Simulation summary

We ran r2SCAN+U on Co₃P₆O₂₀ (space group C222₁) and found that its mean Bader charge (Co) is 1.93 e, its mean Bader charge (P) is 3.89 e and its mean Bader charge (O) is -1.46 e.

When monoclinic barium carbonate (space group P2₁/m) is calculated with r²SCAN, the mean Bader charge (Ba) is 1.69 e, the mean Bader charge (C) is 2.33 e and the mean Bader charge (O) is -1.34 e.

When LiPbBrCl₂ (space group Cmcm) is calculated with r2SCAN+rVV10, the mean Bader charge (Li) is 0.92 e, the mean Bader charge (Pb) is 1.31 e, the mean Bader charge (Br) is -0.76 e and the mean Bader charge (Cl) is -0.73 e.

We ran r2SCAN+U on Ra₂CoB₆O₁₂ (space group R-3) and found that its mean Bader charge (Ra) is 1.71 e, its mean Bader charge (Co) is 1.48 e, its mean Bader charge (B) is 2.41 e and its mean Bader charge (O) is -1.61 e.

When Cu₂SiS₃ (space group Fdd2) is calculated with r²SCAN, the mean Bader charge (Cu) is 0.55 e, the mean Bader charge (Si) is 2.56 e and the mean Bader charge (S) is -1.22 e.

We ran r²SCAN on ScAu₂Zn (space group P4/mmm) and found that its mean Bader charge (Sc) is 1.66 e, its mean Bader charge (Au) is -1.08 e and its mean Bader charge (Zn) is 0.50 e.

We ran r2SCAN+U+rVV10 on Cs₂RbMnCl₆ (space group I4/mmm) and found that its mean Bader charge (Cs) is 0.89 e, its mean Bader charge (Rb) is 0.84 e, its mean Bader charge (Mn) is 1.63 e and its mean Bader charge (Cl) is -0.71 e.

When CaLa₂ScSe₄ (space group P2/m) is calculated with r2SCAN+rVV10, the mean Bader charge (Ca) is 1.42 e, the mean Bader charge (La) is 1.51 e, the mean Bader charge (Sc) is 1.64 e and the mean Bader charge (Se) is -1.52 e.

We ran r²SCAN on Sr₃Mg₁₁ (space group Immm) and found that its mean Bader charge (Sr) is 1.25 e and its mean Bader charge (Mg) is -0.34 e.

When Ag₇ZnAl₄ (space group C2/m) is calculated with r²SCAN, the mean Bader charge (Ag) is -0.59 e, the mean Bader charge (Zn) is 0.20 e and the mean Bader charge (Al) is 0.98 e.

We ran r²SCAN on La2Si (space group C2/m) and found that its mean Bader charge (La) is 0.77 e and its mean Bader charge (Si) is -1.54 e.

We ran r2SCAN+rVV10 on CsCuNpSe₃ (space group Cmcm) and found that its mean Bader charge (Cs) is 0.80 e, its mean Bader charge (Cu) is 0.35 e, its mean Bader charge (Np) is 1.87 e and its mean Bader charge (Se) is -1.00 e.

We ran r²SCAN on Nb₅GaSb₂ (space group I4/mcm) and found that its mean Bader charge (Nb) is 0.64 e, its mean Bader charge (Ga) is -0.87 e and its mean Bader charge (Sb) is -1.16 e.

When ZrTiSnC (space group P6₃mc) is calculated with r²SCAN, the mean Bader charge (Zr) is 1.55 e, the mean Bader charge (Ti) is 1.52 e, the mean Bader charge (Sn) is -0.92 e and the mean Bader charge (C) is -2.14 e.

We ran r²SCAN on SrAu₂Zn₂ (space group I4/mmm) and found that its mean Bader charge (Sr) is 1.45 e, its mean Bader charge (Au) is -1.05 e and its mean Bader charge (Zn) is 0.32 e.

We ran r²SCAN on Ti₅MoGa₂ (space group P-4m2) and found that its mean Bader charge (Ti) is 0.79 e, its mean Bader charge (Mo) is -1.01 e and its mean Bader charge (Ga) is -1.46 e.

We ran r²SCAN on MgIn₂Sn₂ (space group P4/mbm) and found that its mean Bader charge (Mg) is 1.41 e, its mean Bader charge (In) is 0.06 e and its mean Bader charge (Sn) is -0.76 e.

We ran r²SCAN on VMoPt₂ (space group Cmmm) and found that its mean Bader charge (V) is 1.13 e, its mean Bader charge (Mo) is 0.75 e and its mean Bader charge (Pt) is -0.94 e.

We ran r2SCAN+U+rVV10 on Tl2NiCl2F2 (space group C2/m) and found that its mean Bader charge (Tl) is 0.81 e, its mean Bader charge (Ni) is 1.30 e, its mean Bader charge (Cl) is -0.68 e and its mean Bader charge (F) is -0.78 e.

We ran r2SCAN+U on Cu5Cr2O2(PO4)4 (space group C2/m) and found that its mean Bader charge (Cu) is 1.30 e, its mean Bader charge (Cr) is 1.96 e, its mean Bader charge (P) is 3.89 e and its mean Bader charge (O) is -1.44 e.

We ran r²SCAN on Ba₂Ru₂Si₂C (space group C2/m) and found that its mean Bader charge (Ba) is 1.26 e, its mean Bader charge (Ru) is -0.67 e, its mean Bader charge (Si) is -0.14 e and its mean Bader charge (C) is -0.92 e.

When Ba₃Pt₄In₂Ga₂ (space group P-3m1) is calculated with r²SCAN, the mean Bader charge (Ba) is 1.28 e, the mean Bader charge (Pt) is -1.36 e, the mean Bader charge (In) is 0.65 e and the mean Bader charge (Ga) is 0.14 e.

When ZrTaNi (space group Fmmm) is calculated with r²SCAN, the mean Bader charge (Zr) is 1.09 e, the mean Bader charge (Ta) is 0.20 e and the mean Bader charge (Ni) is -1.29 e.

When Zr₂Ir₁₂Si₇ (space group P-3) is calculated with r²SCAN, the mean Bader charge (Zr) is 1.90 e, the mean Bader charge (Ir) is -1.21 e and the mean Bader charge (Si) is 1.54 e.

We ran r²SCAN on TiV₂S₄ (space group C2/m) and found that its mean Bader charge (Ti) is 1.74 e, its mean Bader charge (V) is 1.39 e and its mean Bader charge (S) is -1.13 e.

When Tl3OI (space group P63/mmc) is calculated with r2SCAN+rVV10, the mean Bader charge (Tl) is 0.59 e, the mean Bader charge (O) is -1.19 e and the mean Bader charge (I) is -0.60 e.

We ran r²SCAN on ErPdGa (space group Pnma) and found that its mean Bader charge (Er) is 1.61 e, its mean Bader charge (Pd) is -1.36 e and its mean Bader charge (Ga) is -0.25 e.

We ran r²SCAN on Mg₄Hf (space group I4/mmm) and found that its mean Bader charge (Mg) is 0.46 e and its mean Bader charge (Hf) is -1.84 e.

We ran r2SCAN+rVV10 on C34H22N2S6 (space group P-1) and found that its mean Bader charge (C) is 0.00 e, its mean Bader charge (H) is 0.05 e, its mean Bader charge (N) is -1.29 e and its mean Bader charge (S) is 0.27 e.

When Li₃Pr₂(BO₃)₃ (space group P2₁/c) is calculated with r²SCAN, the mean Bader charge (Li) is 0.90 e, the mean Bader charge (Pr) is 2.30 e, the mean Bader charge (B) is 2.40 e and the mean Bader charge (O) is -1.61 e.

When BaAu₂As₄ (space group Fddd) is calculated with r2SCAN+rVV10, the mean Bader charge (Ba) is 1.47 e, the mean Bader charge (Au) is -0.42 e and the mean Bader charge (As) is -0.16 e.

We ran r2SCAN+U on Cs2KWF6 (space group R-3m) and found that its mean Bader charge (Cs) is 0.93 e, its mean Bader charge (K) is 0.87 e, its mean Bader charge (W) is 2.18 e and its mean Bader charge (F) is -0.82 e.